First-principles data

PtNiGeSi [P4mm] | PET-OMat-S (machine-learned potential) | unit cell volume (4 atoms) 56.77 Å³